Task: estimate the r²SCAN+rVV10 result for cubic Ba2AsTaO6 [Fm-3m, no. 225].
Answer: unit-cell volume 565.3 Å³ and number of formula units Z 4

Q: What does PBEsol give for LaCuGa [P-62m]?
A: The unit-cell volume is 179.5 Å³ and the number of formula units Z is 3.

Task: estimate the optB88-vdW result for cubic Pt6Zr2B [Fm-3m, no. 225].
Answer: unit-cell volume 576.6 Å³ and number of atoms in the cell 36

Task: estimate the PBEsol result for monoclinic La4PAsBiSb [P2/m, no. 10].
Answer: unit-cell volume (8 atoms) 246.2 Å³

Q: What does r2SCAN give for HfTi4In3 [P4/mmm]?
A: The unit-cell volume (Z = 1) is 155.2 Å³.

Q: What does r2SCAN give for CaMgBe4P4 [I-4m2]?
A: The unit-cell volume is 319.0 Å³ and the number of formula units Z is 2.

Task: estimate the GFN1-xTB (tight binding) result for cubic Pt7Sb [Fm-3m, no. 225].
Answer: unit-cell volume 506.5 Å³ and number of formula units Z 4

Task: estimate the PET-OMAD-S (machine-learned potential) result for rock-salt CaTe [Fm-3m, no. 225].
Answer: unit-cell volume (8 atoms) 249.0 Å³